Simulation summary

Co4Al11 (P-1) by r²SCAN -> plasma frequency 3.19 eV, RMS Fermi velocity 3.96 ×10⁵ m/s, ρ·λ 20.8 ×10⁻¹⁶ Ω m², plasma frequency along the direction where it is lowest 2.47 eV, largest principal plasma frequency 3.69 eV, resistivity × MFP along the best axis 16.0 ×10⁻¹⁶ Ω m²
La2SiP (Cmcm) by r²SCAN+rVV10 -> plasma frequency 2.28 eV, RMS Fermi velocity 3.60 ×10⁵ m/s, ρ·λ 35.0 ×10⁻¹⁶ Ω m², plasma frequency along the direction where it is lowest 1.62 eV, largest principal plasma frequency 2.86 eV, resistivity × MFP along the best axis 22.5 ×10⁻¹⁶ Ω m²
Sc5AlSn3 (P6_3/mcm) by r²SCAN -> plasma frequency 2.57 eV, RMS Fermi velocity 2.52 ×10⁵ m/s, ρ·λ 19.9 ×10⁻¹⁶ Ω m², plasma frequency along the direction where it is lowest 2.02 eV, largest principal plasma frequency 3.41 eV, resistivity × MFP along the best axis 11.5 ×10⁻¹⁶ Ω m²
Ti4AgIn3 (I4/mmm) by r²SCAN -> plasma frequency 2.61 eV, RMS Fermi velocity 3.78 ×10⁵ m/s, ρ·λ 28.9 ×10⁻¹⁶ Ω m², plasma frequency along the direction where it is lowest 1.24 eV, largest principal plasma frequency 3.07 eV, resistivity × MFP along the best axis 21.3 ×10⁻¹⁶ Ω m²
La2YB10O19 (C2) by r²SCAN -> plasma frequency 0.26 eV, RMS Fermi velocity 0.43 ×10⁵ m/s, ρ·λ 341 ×10⁻¹⁶ Ω m², plasma frequency along the direction where it is lowest 0.08 eV, largest principal plasma frequency 0.39 eV, resistivity × MFP along the best axis 151 ×10⁻¹⁶ Ω m²
Zr3NiIr2Ga2Al (Amm2) by r²SCAN -> plasma frequency 3.54 eV, RMS Fermi velocity 4.36 ×10⁵ m/s, ρ·λ 19.2 ×10⁻¹⁶ Ω m², plasma frequency along the direction where it is lowest 1.57 eV, largest principal plasma frequency 5.69 eV, resistivity × MFP along the best axis 7.92 ×10⁻¹⁶ Ω m²
CeTeSe (Immm) by r²SCAN+rVV10 -> plasma frequency 3.05 eV, RMS Fermi velocity 3.26 ×10⁵ m/s, ρ·λ 44.6 ×10⁻¹⁶ Ω m², plasma frequency along the direction where it is lowest 0.24 eV, largest principal plasma frequency 5.24 eV, resistivity × MFP along the best axis 19.1 ×10⁻¹⁶ Ω m²